Calculated properties

When AuPt4 (R-3m) is calculated with r2SCAN meta-GGA, the formation energy relative to the convex hull is 25 meV per atom, the cohesive energy is 5.20 eV/atom, the Fermi-level density of states is 1.47 per eV per atom, the γ_band is 17.30 mJ/(mol K²), the density is 20.68 g/cm³ and the ΔEf with SOC is 0.019 eV/atom.
We ran r2SCAN meta-GGA on Cu3InMg2 (P63/mmc) and found that its formation energy relative to the convex hull is 0.0 meV per atom, its cohesive energy is 3.05 eV/atom, its Fermi-level density of states is 0.26 per eV per atom, its γ_band is 3.66 mJ/(mol K²) and its density is 6.13 g/cm³.